Computed values

cubic Sc4ON3 [Pm-3m] by r²SCAN → cell volume V 89.76 Å³, number of formula units Z 1, volume per atom 11.22 Å³
orthorhombic K4AuI2Cl [Imma] by r²SCAN → cell volume V 1254 Å³, number of formula units Z 4
cubic LaIr2 [Fd-3m] by MACE-MPA-0 (machine-learned potential) → cell volume V (24 atoms) 465.8 Å³
orthorhombic TmAu3 [Pmmn] by revPBE+D3 → cell volume V (Z = 2) 148.4 Å³, volume per atom 18.55 Å³
tetragonal MgTaRh2 [P4/mmm] by GGA-PBEsol → cell volume V 61.41 Å³, number of formula units Z 1
hexagonal HfZrCSe [P-6m2] by N12 → cell volume V 123.2 Å³, number of formula units Z 2
orthorhombic Ta2Ir5Co [Amm2] by r²SCAN → cell volume V 231.3 Å³, number of formula units Z 2
cubic Ta (tantalum) [Im-3m] by GGA-PBE → cell volume V 36.55 Å³, number of atoms in the cell 2
IFCl2 [P-1] by HSE06+D3(BJ) → cell volume V 211.6 Å³, number of formula units Z 2, volume per atom 26.45 Å³
monoclinic Cs4Pb3F10 [Pc] by r²SCAN → cell volume V (Z = 2) 788.1 Å³
K2Mn3Ge5O14 [P-1] by PBE+U → cell volume V 351.8 Å³, number of atoms in the cell 24, volume per atom 14.66 Å³
brucite magnesium hydroxide [P-3m1] by r²SCAN → cell volume V (Z = 1) 40.05 Å³